First-principles data

| crystal | symmetry | system | functional | result |
|---|---|---|---|---|
| MnAl₂TiO₆ | R3 | - | r²SCAN+U | hole effective mass in the ab plane 5.5 m_0 |
| ScCu₂Ga₂ | Immm | - | r2SCAN meta-GGA | imaginary dielectric function ε_2 (interband only) at 0.5 eV 43; imaginary dielectric function ε_2 (interband only) at 0.75 eV 58; imaginary dielectric function ε_2 (interband only) at 1 eV 31; imaginary dielectric function ε_2 (interband only) at 1.25 eV 27; imaginary dielectric function ε_2 (interband only) at 1.5 eV 19; imaginary dielectric function ε_2 (interband only) at 2 eV 12 |
| Sc₂Te₃ | P2₁/m | for T = 300 K | r²SCAN+rVV10 | κ_L,a 2.6 W/m-K; b-direction phonon thermal conductivity k_ph 4.8 W/m-K; LTC along the c-axis 2.5 W/m-K |
| Cs₂SeCl₆ | Fm-3m | - | r²SCAN and r²SCAN+rVV10 | clamped-ion dielectric permittivity ε(∞) 3.41; ionic dielectric constant ε_ion 3.06; refraction index 1.85; birefringence Δn 0.000; sub-bandgap reflectance 0.088; high-frequency polarizability α_∞ 28.3 Å³ per formula unit |